{"compound": "trigonal Bi2 O6 Sr1", "space_group": "P-31m", "method": "MS-PBEl", "cell volume V (9 atoms) [Å³]": 150.8, "volume per atom [Å³]": 16.75}